Simulation summary

According to HSE06+SOC, holes in CsBePO<sub>4</sub> in Pnma, No. 62 has a S (900 K, doping 1e+18 cm⁻³) of 752 μV/K, a S (900 K, doping 1e+19 cm⁻³) of 554 μV/K, a S (900 K, doping 1e+20 cm⁻³) of 356 μV/K and a S (900 K, doping 1e+21 cm⁻³) of 162 μV/K. At the DFT (r2SCAN) level, HfAg<sub>2</sub>Zn<sub>3</sub> in P4/mmm, No. 123 shows a position of the reflectivity dip of 420 nm and a reflectance at the dip of 40 %. At the r2SCAN+rVV10 level, La<sub>6</sub>TeBr<sub>8</sub> in R-3, No. 148 shows a 5d-projected local density of states at the Fermi level per eV per lanthanum atom of 0.84, a 4f-projected local density of states at the Fermi level per eV per lanthanum atom of 0.25, a 5s-projected local density of states at the Fermi level per eV per tellurium atom of 0.00, a 5p-projected local density of states at the Fermi level per eV per tellurium atom of 0.050 and a 4p-projected local density of states at the Fermi level per eV per bromine atom of 0.036. At the DFT (r2SCAN) level, Cs<sub>2</sub>Hf<sub>6</sub>O<sub>13</sub> in C2/m, No. 12 (temperature: 300) shows a phonon thermal conductivity κ<sub>ph</sub> in the direction where it is highest, from the Boltzmann equation with r2SCAN at 300 K of 7.09 W m⁻¹ K⁻¹, a mean κ<sub>lat</sub> at 300 K with no phonon–isotope scattering (r2SCAN phonon BTE) of 4.78 W m⁻¹ K⁻¹, a four-phonon (4ph) share of scattering among the phonons responsible for heat transport at 300 K from the Peierls–Boltzmann equation in r2SCAN of 5.3 %, a phonon mean free path at which the normalized cumulative κ<sub>L</sub> reaches 0.5 (BTE with r2SCAN, T = 300 K) of 31.5 nm, a lattice thermal conductivity along the a axis at 300 K from the Boltzmann transport equation with r2SCAN of 2.84 W m⁻¹ K⁻¹ and a κ<sub>lat</sub>,b (300 K, BTE, r2SCAN) of 7.09 W m⁻¹ K⁻¹. According to DFT (r2SCAN), AgZnAl<sub>4</sub> in P6<sub>3</sub>/mmc, No. 194 has a B<sub>0</sub> of 94 GPa. According to DFT (r2SCAN), Sc<sub>2</sub>Co<sub>4</sub>GaGe<sub>3</sub> in P-4m2, No. 115 has an elastic shear modulus of 35.9 GPa, a modulus of elasticity of 99.2 GPa, a Poisson's ratio of 0.38, a ρ of 7.00 g cm⁻³, a bulk modulus B of 138 GPa and a universal anisotropy of 1.4. At the DFT (PBEsol) level, ScTiV<sub>2</sub>P<sub>2</sub> in I4mm, No. 107 shows an E<sub>f</sub> of -1.14 eV atom⁻¹. At the DFT (r2SCAN) level, Ti<sub>2</sub>AlSi<sub>3</sub> in Amm2, No. 38 shows an E<sub>f</sub> of -0.55 eV atom⁻¹.